r²SCAN + SOC predicts that PtAlTaO<sub>6</sub> in P4<sub>2</sub>nm has an intrinsic Seebeck coefficient at 900 K with DOS scattering of -829 μV K⁻¹. r²SCAN + SOC gives anti-Ruddlesden–Popper Ca<sub>4</sub>As<sub>2</sub>O in I4/mmm an intrinsic Seebeck coefficient at 900 K with DOS scattering of -756 μV K⁻¹. r²SCAN + SOC predicts that Rb<sub>2</sub>Se<sub>3</sub> in Cmc2<sub>1</sub> (remark: The undoped crystal's own electrons and holes change the coefficient by 10 μV/K or more up to 10¹⁹ per cm³ at 900 K, and the second set's often at heavier doping and lower temperature too. Those values, of which some even have their sign reversed, hang on the gap, and on giving electrons and holes the same relaxation time. r2SCAN usually makes a gap too narrow. HSE06 gives these bands a gap of 1.55 eV) has an intrinsic Seebeck coefficient at 600 K with DOS scattering of -831 μV K⁻¹ and an intrinsic Seebeck coefficient at 900 K with DOS scattering of -571 μV K⁻¹. r²SCAN + SOC predicts that GeSeS in Pmm2 (remark: The undoped crystal's own electrons and holes change the coefficient by 10 μV/K or more up to 10¹⁸ per cm³ at 300 K, up to 10¹⁹ at 600 K and up to 10²⁰ at 900 K, and the second set's often at heavier doping and lower temperature too. Those values, of which some even have their sign reversed, hang on the gap, and on giving electrons and holes the same relaxation time. r2SCAN usually makes a gap too narrow. HSE06 gives these bands a gap of 0.92 eV) has an intrinsic Seebeck coefficient at 300 K with DOS scattering of -510 μV K⁻¹, an intrinsic Seebeck coefficient at 600 K with DOS scattering of -259 μV K⁻¹ and an intrinsic Seebeck coefficient at 900 K with DOS scattering of -176 μV K⁻¹. HSE06 + SOC predicts that InF in P4/nmm has an intrinsic Seebeck coefficient at 300 K with DOS scattering of -6 μV K⁻¹, an intrinsic Seebeck coefficient at 600 K with DOS scattering of -12 μV K⁻¹ and an intrinsic Seebeck coefficient at 900 K with DOS scattering of -18 μV K⁻¹. HSE06 + SOC predicts that LaMgGa in P-62m has an intrinsic Seebeck coefficient at 300 K with DOS scattering of 2 μV K⁻¹, an intrinsic Seebeck coefficient at 600 K with DOS scattering of 2 μV K⁻¹ and an intrinsic Seebeck coefficient at 900 K with DOS scattering of 3 μV K⁻¹. r²SCAN + SOC gives MgP<sub>2</sub> in P4<sub>3</sub>2<sub>1</sub>2 an intrinsic Seebeck coefficient at 900 K with DOS scattering of -873 μV K⁻¹. HSE06 + SOC gives La<sub>6</sub>Ge<sub>3</sub>S<sub>14</sub> in P3 an intrinsic Seebeck coefficient at 900 K with DOS scattering of -904 μV K⁻¹.